{"formula": "BeNa₂Se₄Si", "sg": "C2/c, No. 15", "xc": "r2SCAN", "volume of the conventional unit cell [Å³]": 1486, "number of atoms in the cell": 64, "volume per atom [Å³]": 23.22}
{"formula": "GaSn2", "sg": "Fm-3m", "xc": "PBEsol", "volume of the conventional unit cell [Å³]": 313.5, "number of atoms in the cell": 12}
{"formula": "C₂H₄B₇N₇", "sg": "Pm, No. 6", "xc": "r2SCAN+rVV10", "volume of the conventional unit cell (40 atoms) [Å³]": 328.0}
{"formula": "Al₃Cu₁₀Ga₂Zn", "sg": "Amm2, No. 38", "xc": "PET-OMAD-S (machine-learned potential)", "remark": "doubtful: it relaxed to a cell whose proportions differ from the given one's by over 8%", "volume of the conventional unit cell [Å³]": 396.4, "number of atoms in the cell": 32}
{"formula": "ThSi2-type Si₂Y", "sg": "I4₁/amd, No. 141", "xc": "r2SCAN", "volume of the conventional unit cell (12 atoms) [Å³]": 230.2, "volume per atom [Å³]": 19.18}
{"formula": "Li2GeTe2", "sg": "P-3m1", "xc": "r2SCAN+rVV10", "volume of the conventional unit cell (Z = 2) [Å³]": 240.8, "volume per atom [Å³]": 24.08}
{"formula": "ordered Si₀.₅Ge₂.₅Sb₄", "sg": "Pm, No. 6", "xc": "PET-OMat-S (machine-learned potential)", "volume of the conventional unit cell (14 atoms) [Å³]": 444.8, "volume per atom [Å³]": 31.77}
{"formula": "2-MnP4", "sg": "P-1", "xc": "r2SCANh", "volume of the conventional unit cell [Å³]": 143.6, "number of formula units Z": 2}
{"formula": "4H-SZn", "xc": "HSE06", "volume of the conventional unit cell [Å³]": 159.8, "number of atoms in the cell": 8, "volume per atom [Å³]": 19.98}
{"formula": "HgMg₃Te₄", "sg": "R3m, No. 160", "xc": "rev-vdW-DF2", "volume of the conventional unit cell (hexagonal axes) [Å³]": 824.1, "number of formula units Z": 3}
{"formula": "Mg10P4N13F", "sg": "Cm", "xc": "r2SCAN+rVV10", "volume of the conventional unit cell [Å³]": 612.1, "number of formula units Z": 2, "volume per atom [Å³]": 10.93}
{"formula": "ClIZr", "sg": "Cm, No. 8", "xc": "HSE06+D3(BJ)", "volume of the conventional unit cell [Å³]": 318.8, "number of atoms in the cell": 12}